DFT results

According to HSE06, Zn2SnGeAs4 [Aem2] has a calculated band-gap energy of 0.21 eV.
According to r2SCAN, Ta2CoRhGe2 (tantalum cobalt rhodium germanide) [No. 6] has an E_form of -0.53 eV atom⁻¹.
According to HSE06, Cu2SiTe3 [No. 8] (Cm site ordering) has a calculated band-gap energy of 0.00 eV.
At the r2SCAN with HSE06 band edges level, N replacing O in ZnSb2O6 [No. 136] (Wyck. 4f, x/a = 0.31, y/b = 0.31, z/c = 0) shows a 300 K emission peak width (FWHM) for capture of a VBM hole by the -1 charge state of 0.61 eV.
According to r2SCAN, GaAlO3 (gallium aluminum oxide) [No. 155] has a volume of 9.1 A^3/atom.
According to r2SCAN, LaMgRhSn2 [P4/nmm] has a width of the hyperbolic region of 0.00 eV and a mean imaginary dielectric constant ε₂ due to interband transitions at wavelengths of 800 to 2500 nm of 19.
At the r2SCAN level, OsMoRe2O12 (osmium molybdenum rhenium oxide) [No. 123] shows a volume of 13.2 A^3/atom.
According to r2SCAN, intermetallic La2Pt4Zn3Ga [No. 115] has a plasma energy ħω_p of 4.17 eV, an rms Fermi velocity ⟨v_F²⟩^(1/2) of 5.28 ×10⁵ m/s, a product of resistivity and mean free path of 15.4 ×10⁻¹⁶ Ω m², a minimum plasma energy ħω_p of 3.39 eV, a maximum Drude plasma frequency of 4.51 eV and a ρ_0λ along the best axis of 12.9 ×10⁻¹⁶ Ω m².